[PBEsol+DMFT] tetragonal HfNi2Al5 (I4/mmm): coefficient of the T-linear term in the electronic heat capacity = 5.816 mJ/(mol K²)
[r2SCAN] hexagonal Y5AuSn3 (P63/mcm): energy above the ground-state hull = 15 meV atom⁻¹, cohesive energy = 4.64 eV per atom, DOS(E_F) = 0.66 per eV per atom, bare Sommerfeld coefficient = 14.04 mJ/(mol K²), calculated density = 6.81 g/cc, formation energy with SOC = -0.892 eV per atom